Simulation summary

Task: estimate the DFT (PBEsol) result for BaNbO6Ta [P-3, #147].
Answer: full-QHA αV/3 at 300 K (PBEsol) 5.9 ppm/°C and PBEsol percentage of the other modes' thermal expansion cancelled at 300 K by phonons that stiffen on expansion 23 %

Q: What does DFT (PBEsol) give for Br12Li4MnZr2 [Cmmm, #65]?
A: The full-QHA αV/3 at 300 K (PBEsol) is 51.4 ppm/°C, the PBEsol percentage of the other modes' thermal expansion cancelled at 300 K by phonons that stiffen on expansion is 0.0 % and the adiabatic temperature rise per unit pressure at 300 K (PBEsol) is 20.7 K/GPa.

Task: estimate the DFT (PBEsol) result for Al2B2Mo2Ni [Cmmm, #65].
Answer: full-QHA αV/3 at 300 K (PBEsol) 8.3 ppm/°C and proportion of the positive thermal expansion contribution cancelled by negative-Grüneisen phonons at 300 K in PBEsol 0.0 %

Task: estimate the PBEsol, fully quasi-harmonic result for Ba3Be2O9Si2 [C2, #5].
Answer: full-QHA αV/3 at 300 K (PBEsol) 13.7 ppm/°C

Task: estimate the DFT (PBEsol) result for Ga4NbNi4 [P63/mmc, #194].
Answer: full-QHA αV/3 at 300 K (PBEsol) 12.1 ppm/°C, PBEsol percentage of the other modes' thermal expansion cancelled at 300 K by phonons that stiffen on expansion 0.0 % and bulk modulus at 0 K times the square of the mean linear thermal expansion coefficient at 300 K (PBEsol) 20.6 J/(m³ K²)

Task: estimate the DFT (PBEsol) result for B4Li2O7 [I41cd, #110].
Answer: full-QHA αV/3 at 300 K (PBEsol) -1.5 ppm/°C and proportion of the positive thermal expansion contribution cancelled by negative-Grüneisen phonons at 300 K in PBEsol 134 %
As measured, it has a linear thermal expansion coefficient of 3.7 10⁻⁶/K (single crystal, along c, 293 to 308 K).

Q: What does PBEsol, fully quasi-harmonic give for CdNaSb [F-43m, #216]?
A: The full-QHA αV/3 at 300 K (PBEsol) is 23.3 ppm/°C.

Task: estimate the DFT (PBEsol) result for Ru3Si5Y2 [Ibam, #72].
Answer: full-QHA αV/3 at 300 K (PBEsol) 8.0 ppm/°C and PBEsol percentage of the other modes' thermal expansion cancelled at 300 K by phonons that stiffen on expansion 0.0 %